We ran r2SCAN on Ba3Co2O9 [R-3c] and found that its magnetic moment per formula unit is 0.00 μB.
When CsBaBr2Cl [Pnma] is calculated with PBE, the net magnetic moment is 0.00 μB per formula unit.
When FeRh5Al6 [Immm] is calculated with r2SCAN, the total magnetization is 0.00 μB per formula unit.
When Na2MgSiS4 [I-4] is calculated with r2SCAN, the net magnetic moment is 0.00 μB/formula unit.
When Sr3NiO5 [I4/mmm] is calculated with r²SCAN+U, the total spin moment is 0.00 μB/formula unit.
When Pb2FeSbO6 [Fm-3m] is calculated with LDA+U (remark: not the ground state), the total magnetic moment is 5.0 μB/formula unit.
When KCON [R-3c] is calculated with r²SCAN+rVV10, the magnetic moment per formula unit is 0.00 μB.
When MnFeNi2 [I-4m2] is calculated with PBE (remark: another spin order may be lower), the net magnetic moment is 7.38 μB per formula unit.
We ran r2SCAN on Tm5Al3 [I4/mcm] (remark: 4f moments left out) and found that its net magnetic moment is 0.00 μB/formula unit.
We ran r2SCAN on BaTc4Sb12 [Im-3] and found that its magnetic moment is 5.22 μB per formula unit.
When K2CuVSe2S2 [C2] is calculated with r2SCAN, the total magnetic moment per formula unit is 0.00 μB.
When KTlHg2S4 [I222] is calculated with r²SCAN+rVV10, the total magnetization is 0.00 μB per formula unit.
When Al2VO5 [C2/c] is calculated with r2SCAN, the total magnetic moment is 0.00 μB per formula unit.
We ran r2SCAN on InNiF4 [Pbcn] and found that its total magnetic moment is 0.00 μB/formula unit.
When SnCN2 [R-3m] is calculated with r²SCAN+rVV10, the net moment per formula unit is 0.00 μB.
We ran LDA on RuCo [Pm-3m] (remark: another spin order may be lower) and found that its net moment per formula unit is 1.40 μB.